DFT results

DFT-r2SCAN gives HfTi2Zn2Al2 (space group Cm) (Cm order with 50% unlike pairs) a heat of formation of -0.35 eV atom⁻¹.
DFT-r2SCAN predicts that Na2PaUO6 (space group P21/c) has a heat of formation of -3.22 eV atom⁻¹.